Calculated properties

- C4H14N2O6P2Zn2 [P21/c]: r2SCAN+rVV10 shifted to the HSE06 gap n_∞ 1.62, high-frequency dielectric constant ε_∞ 2.62, optical constant n at 589 nm 1.63, long-wavelength birefringence 0.009, double refraction for 589 nm light 0.009, Abbe no. 69